Simulation summary

SevenNet-0 (machine-learned potential) predicts that orthorhombic WMoIrPt [Pmm2] has a unit-cell volume of 61.57 Å³ and a number of atoms in the cell of 4.

r2SCAN predicts that Na2TlIn [F-43m] has a unit-cell volume (16 atoms) of 405.8 Å³.

r2SCAN+rVV10 predicts that hexagonal WO₂ [P6₃/mmc] has a unit-cell volume of 67.98 Å³, a number of formula units Z of 2 and a volume per atom of 11.33 Å³.

HSE06+D3 predicts that SbSeS [Cm] has a unit-cell volume of 624.7 Å³ and a number of formula units Z of 8.

PBEsol predicts that CsCl-type CoTi has a unit-cell volume of 25.52 Å³ and a number of atoms in the cell of 2.

SevenNet-l3i5 (machine-learned potential) predicts that diamond cubic Si has a unit-cell volume (8 atoms) of 163.4 Å³.

r2SCAN gives BiO2 [C2/c] a unit-cell volume of 343.9 Å³ and a number of atoms in the cell of 24.

PBE gives orthorhombic MnCo₃ [Pmm2] (remark: doubtful) a unit-cell volume of 42.63 Å³, a number of formula units Z of 1 and a volume per atom of 10.66 Å³.

PET-OMat (a learned potential that was trained on PBE), at its own relaxed structure and not DFT's gives hexagonal Pd₂Si [P-62m] a unit-cell volume of 129.7 Å³, a number of atoms in the cell of 9 and a volume per atom of 14.41 Å³.

r2SCANh predicts that Ba2OTe [I-42d] has a unit-cell volume (Z = 4) of 534.1 Å³.

HSE06 predicts that Mo3WC4 [Cm] has a unit-cell volume of 175.7 Å³ and a number of formula units Z of 2.

optB86b-vdW gives Li2In2GeSe6 [Cc] a unit-cell volume of 1140 Å³, a number of formula units Z of 4 and a volume per atom of 25.90 Å³.

HSE06 predicts that Cu3PSe4 [I-42m] has a unit-cell volume (16 atoms) of 333.0 Å³.

PBEsol gives monoclinic Ga₃BN₂As₂ [Pm] a unit-cell volume (Z = 1) of 115.0 Å³.

PW91 gives rhombohedral MgGeN₂ [R3m] a unit-cell volume (hexagonal axes) of 151.2 Å³ and a number of atoms in the cell of 12.

r2SCAN predicts that monoclinic InAl₂AsBi₂ [Cm] has a unit-cell volume of 366.2 Å³, a number of formula units Z of 2 and a volume per atom of 30.52 Å³.

PBEsol gives GaNi2Cu [Fm-3m] a unit-cell volume (16 atoms) of 181.4 Å³.

PET-OMat-S (machine-learned potential) predicts that Fe6CoPd5 [Immm] has a unit-cell volume of 321.7 Å³ and a number of formula units Z of 2.

vdW-DF-cx gives CaSnAs2O8 [C2/m] a unit-cell volume of 322.5 Å³ and a number of formula units Z of 2.

PBEsol predicts that tetragonal ZnCu₂Ag [P4/mmm] has a unit-cell volume of 52.87 Å³ and a number of formula units Z of 1.

SCAN+rVV10 predicts that Cs3RbK2Au3Cl3 [Cm] has a unit-cell volume of 927.0 Å³, a number of formula units Z of 2 and a volume per atom of 38.62 Å³.

SOGGA gives trigonal RbLiPtF₆ [P312] a unit-cell volume of 147.8 Å³ and a number of formula units Z of 1.

PBEsol predicts that rhombohedral GaAlAs₂ [R-3m] has a unit-cell volume (hexagonal axes) of 221.5 Å³ and a number of formula units Z of 3.

LDA gives β-PtAl a unit-cell volume (Z = 1) of 28.13 Å³.

r2SCAN predicts that orthorhombic Ca₂LaGaS₅ [Pnma] has a unit-cell volume (Z = 4) of 843.1 Å³.

r2SCAN+rVV10 predicts that orthorhombic BaSnS₃ [Cmcm] has a unit-cell volume of 488.2 Å³ and a number of atoms in the cell of 20.

PBEsol predicts that tetragonal SrAl₂S₄ [I422] has a unit-cell volume (14 atoms) of 318.0 Å³ and a volume per atom of 22.71 Å³.

HSE06 predicts that triclinic RbSbF₃Br [P-1] has a unit-cell volume (Z = 2) of 285.6 Å³ and a volume per atom of 23.80 Å³.

PBEsol gives tetragonal ZrVSb [I4/mmm] a unit-cell volume of 227.6 Å³ and a number of formula units Z of 4.

PBEsol gives cubic LiScAl₆ [Fm-3m] a unit-cell volume of 528.2 Å³ and a number of formula units Z of 4.

r2SCANh gives SrGa2B2O7 [Cmcm] a unit-cell volume of 555.4 Å³ and a number of atoms in the cell of 48.

AM05 predicts that orthorhombic VHfTaC₃ [Imm2] has a unit-cell volume (12 atoms) of 128.6 Å³.